| Crystal | Space group | Functional | Interband ε2 (0.5 eV) | Interband ε2 (0.75 eV) | Interband ε2 (1 eV) | Interband ε2 (1.25 eV) | Interband ε2 (1.5 eV) | Interband ε2 (2 eV) |
|---|---|---|---|---|---|---|---|---|
| Ba$_{2}$Se | P$\bar{3}$m1 | r²SCAN+rVV10 | 25 | 7.9 | 5.4 | 5.9 | 3.7 | 1.8 |